Calculated properties

YS2 in Pnma was studied in DFT-r2SCAN, where its mean Bader atomic volume of yttrium equals 14.1 Å3 and its mean Bader atomic volume of sulfur equals 23.3 Å3. Within HSE06 with spin–orbit coupling, holes in Ba5SrS6 in C2/m is found to have an absolute Seebeck coefficient S(T = 300 K) at doping level N = 1e+18 cm⁻³ of 585 μV/K, an absolute Seebeck coefficient S(T = 300 K) at doping level N = 1e+19 cm⁻³ of 388 μV/K, an absolute Seebeck coefficient S(T = 300 K) at doping level N = 1e+20 cm⁻³ of 210 μV/K and an absolute Seebeck coefficient S(T = 300 K) at doping level N = 1e+21 cm⁻³ of 104 μV/K. BaMn2P2 in I4/mmm was studied in DFT-PBE (remark: in its own antiferromagnetic order), where its magnetic moment equals 0.00 μB/atom. Within DFT-r2SCAN, RbLa(NH2)4 in C2/c is found to have an electron effective mass me* along the b direction of 0.49 m_0, an effective electron mass at 16° to the a direction of 0.51 m_0 and an electron mass 16° off the ab-plane normal of 0.54 m_0. Hg3BeSe4 in I-42m was studied in r2SCAN with spin–orbit coupling (remark: The undoped crystal's own electrons and holes change the coefficient by 10 μV/K or more up to 10¹⁹ per cm³ at 600 K and up to 10¹⁹ at 900 K, and the second set's often at heavier doping and lower temperature too. Those values, of which some even have their sign reversed, hang on the gap, and on giving electrons and holes the same relaxation time. r2SCAN usually makes a gap too narrow. HSE06 gives these bands a gap of 0.71 eV), where its undoped a-axis Seebeck coefficient at 300 K equals -358 μV/K, its undoped a-axis Seebeck coefficient at 600 K equals -189 μV/K, its undoped a-axis Seebeck coefficient at 900 K equals -136 μV/K, its thermoelectric power of the undoped crystal parallel to the c axis at 300 K equals -345 μV/K, its thermoelectric power of the undoped crystal parallel to the c axis at 600 K equals -171 μV/K and its thermoelectric power of the undoped crystal parallel to the c axis at 900 K equals -117 μV/K. Within r2SCAN+rVV10, a cubic ScPt3(111)/α-AlAsO4(0001) junction is found to have a shortest film–substrate distance of 1.99 angstrom and an interface dipole potential step ΔV of 0.09 eV. Mn2Cu9Sb in P4/mmm (at 4.5 gigapascals) was studied in PBEsol+SOC, where its magnetic moment equals 0.68 μB/atom. Within r2SCAN with spin–orbit coupling, FeCo5Pt12 in Cmmm is found to have a spin contribution to the magnetization of 0.80 T. Sr3As2F in C2/c was studied in r2SCAN+rVV10 shifted to the HSE06 gap, where its b-axis refractive index at 589 nm equals 2.63, its RI at 589 nm (38° from the c axis) equals 2.73 and its index of refraction at 589 nm along a principal axis tilted 48° from a equals 3.27. Sn4PbGeSi2 in Cm (+1.5% equibiaxial strain in (001)) was studied in HSEsol, where its theoretical energy gap equals 0.00 eV. An In substitutional on Ge in orthorhombic perovskite ZnGeO3 (1 out of 8) was studied in DFT (LDA) (remark: doubtful), where its total spin magnetic moment of the cell equals 0.449 μB and its largest atomic spin magnetic moment equals 0.018 μB. Within DFT-HSE06, Ga2S3 in Imm2 is found to have a theoretical energy gap of 2.59 eV. In the lab, Ga2S3 (α, monoclinic, Cc) shows an optical gap of 3.44 eV.